{"compound": "F2 N2 O6 Ti1", "space_group": "P-3, No. 147", "method": "rVV10", "volume of the conventional unit cell [Å³]": 122.9, "number of atoms in the cell": 11, "volume per atom [Å³]": 11.17}
{"compound": "tantalum phosphide (TaP)", "space_group": "I4₁md, No. 109", "method": "PET-MAD-S 1.6 (machine-learned potential)", "cell volume V [Å³]": 125.5, "number of atoms in the cell": 8}
{"compound": "Ag2HgGeSe3Te", "space_group": "Cm", "method": "SG4", "cell volume V (Z = 2) [Å³]": 429.4, "volume per atom [Å³]": 26.84}
{"compound": "Ir3B2", "space_group": "Imma", "method": "DFT-PBEsol", "volume of the conventional unit cell [Å³]": 232.4, "number of formula units Z": 4}
{"compound": "F6 Mg1 Pd1", "space_group": "Fm-3m, No. 225", "method": "SevenNet-l3i5 (machine-learned potential)", "volume of the unit cell (32 atoms) [Å³]": 488.7}
{"compound": "ordered Ba₀.₂₅Sr₀.₇₅S", "space_group": "P6₃/mmc, No. 194", "method": "hybrid DFT (HSE06)", "unit-cell volume (16 atoms) [Å³]": 461.4}
{"compound": "Cu4 P3 Te4", "space_group": "P-1, No. 2", "method": "DFT (r2SCAN)", "cell volume V (22 atoms) [Å³]": 503.6}
{"compound": "H1 Li1 Pd1", "space_group": "Pmmm, No. 47", "method": "DFT (r2SCAN)", "cell volume (6 atoms) [Å³]": 59.16}
{"compound": "F7 Ga1 Li1 Mn1", "space_group": "P-1, No. 2", "method": "r2SCAN+U", "volume of the conventional unit cell (20 atoms) [Å³]": 218.2}
{"compound": "Ni1 Pd3 Si4", "space_group": "C2/m, No. 12", "method": "DFT (r2SCAN)", "cell volume (16 atoms) [Å³]": 230.6}
{"compound": "Fe1 Se2 Tl1", "space_group": "Fdd2, No. 43", "method": "r2SCAN+rVV10", "unit cell volume (Z = 8) [Å³]": 880.3}
{"compound": "Ga1 Mg1 Pd4 Y6", "space_group": "I4/mmm, No. 139", "method": "SevenNet-l3i5 (machine-learned potential)", "cell volume (Z = 2) [Å³]": 547.7, "volume per atom [Å³]": 22.82}
{"compound": "Mn3 Na2 O8 Ru1", "space_group": "P6₃mc, No. 186", "method": "PBE+U", "unit cell volume [Å³]": 331.8, "number of formula units Z": 2}
{"compound": "ordered Mg₀.₅Cd₀.₅Se", "space_group": "P-4m2, No. 115", "method": "DFT (r2SCAN)", "unit cell volume (4 atoms) [Å³]": 110.0}
{"compound": "Al2 In3 P5", "space_group": "I-4m2, No. 119", "method": "MACE-MPA-0 (machine-learned potential)", "unit cell volume [Å³]": 482.0, "number of formula units Z": 2}
{"compound": "Ba4 La1 O8 Sr3", "space_group": "I4/mmm, No. 139", "method": "r2SCAN+rVV10", "conventional cell volume (32 atoms) [Å³]": 608.6}
{"compound": "wurtzite magnesium telluride", "method": "PBEsol+SOC", "unit-cell volume [Å³]": 133.8, "number of atoms in the cell": 4}
{"compound": "Al3 Cu1 Ni1 Pd1 Y3", "space_group": "P-6, No. 174", "method": "SevenNet-0 (machine-learned potential)", "volume of the conventional unit cell [Å³]": 174.1, "number of atoms in the cell": 9}
{"compound": "zinc-blende ZnO", "method": "AM05", "unit-cell volume [Å³]": 94.30, "number of formula units Z": 4, "volume per atom [Å³]": 11.79}
{"compound": "Ba3 Ca4 Sn4 Sr1", "space_group": "Pm, No. 6", "method": "DFT-PBEsol", "cell volume [Å³]": 430.9, "number of formula units Z": 1}
{"compound": "Co3 Nb1 V2", "space_group": "P4/mmm, No. 123", "method": "HSEsol", "remark": "doubtful: it relaxed to a cell whose proportions differ from the given one's by over 8%", "cell volume V [Å³]": 76.31, "number of formula units Z": 1}
{"compound": "C1 Si3", "space_group": "P-4m2, No. 115", "method": "GFN1-xTB (tight binding)", "cell volume V [Å³]": 64.14, "number of atoms in the cell": 4, "volume per atom [Å³]": 16.04}
{"compound": "Mg2BeB2C", "space_group": "P-6m2", "method": "DFT (r2SCAN)", "conventional cell volume (6 atoms) [Å³]": 57.36, "volume per atom [Å³]": 9.560}
{"compound": "C6 Hf1 Ta5", "space_group": "C2/m, No. 12", "method": "DFT (r2SCAN)", "cell volume V [Å³]": 271.0, "number of formula units Z": 2}